Calculated properties

InAlSb2 (space group P-4m2)
functional: an optimally tuned hybrid (PBE-based)
tuned percentage of short-range HF exchange: 27.5 %
Wannier function spread (tuning orbital): 4.56 Å²